| Compound | Symmetry | Case | Method | Remark | Result |
|---|---|---|---|---|---|
| orthorhombic Ca₂Pd₅Ga₅ | Pmmm, orthorhombic | - | r²SCAN | - | ΔHf -0.71 eV/atom |
| tetragonal ZrSiSb | P4/nmm, tetragonal | 121Sb Mössbauer effect | r²SCAN | - | Sb isomer shift relative to InSb 0.27 mm/s; Sb Mössbauer quadrupole coupling constant e²qQ -2.97 mm/s; principal EFG component Vzz at the Sb site 6.77 ×10²¹ V/m²; (Vxx − Vyy)/Vzz at the Sb site 0.00 |
| TiO₂(100) (P4₂/mnm)/tetragonal SnO₂(101) interface | - | - | r2SCAN+rVV10 | - | ideal work of separation (W_sep) 2.57 J m-2; minimum distance across the interface d_min 2.00 Å; interface dipole 0.213 eV |
| tetragonal AgCuAl₂Se₄ | I-42m, tetragonal | - | r²SCAN | - | conduction-band effective mass 0.17 mₑ |
| Na2FeRhO4 | P2/m | - | r2SCAN+U | - | ΔHf -1.61 eV/atom |
| monoclinic Nd₄Rh₄Ge₃ | C2/c, monoclinic | - | r²SCAN | - | shortest Rh–Ge distance 2.48 Å; shortest Nd–Rh distance 2.90 Å |
| BaSrCu2O4 | Amm2 | - | r2SCAN and HSE06 | - | piezoelectric stress coefficient e33 maximized over crystal orientation 0.38 C/m²; longitudinal piezoelectric d constant maximised over direction 11.4 pC/N; largest shear piezoelectric modulus d 31.0 pC/N; magnitude of dh 0.1 pC/N; max. longitudinal piezo voltage constant g 91.3 mV m/N; maximum k_t² 1.2 % |
| orthorhombic Ca₂SnTe₃ | Immm, orthorhombic | - | HSE06 | - | calculated Eg 1.55 eV |
| triclinic NbVF₆ | P-1, triclinic | - | r2SCAN+U | - | μ0M 0.40 T |
| tetragonal Fe₄Co₄C | I4/mmm, tetragonal | - | r2SCAN with spin-orbit coupling in second variation | - | orbital moment mL of the most magnetic atom calculated with r²SCAN 0.058 Bohr magnetons |
| rhombohedral Bi(0001)/cubic CdF₂(111) interface | - | - | r2SCAN+rVV10 | - | minimum distance across the interface d_min 2.90 Å; interface dipole -0.832 eV |
| V₃Pd on a Ge(110) substrate | - | - | r2SCAN with HSE06 band edges | this method failed its lab check | Ec − EF at the interface 0.59 eV; EF − Ev at the interface 0.06 eV |